Compound, Space group, Theory, Energy above hull [meV/atom], Cohesive energy [eV/atom], States at Fermi level [per eV per atom], Unenhanced Sommerfeld coefficient [mJ/(mol K²)], Density [g/cm³], Formation energy with spin-orbit coupling [eV/atom]
Rh2 Sn1, Pnma, DFT (r2SCAN), 0.0, 5.09, 0.55, 3.90, 11.42, -0.369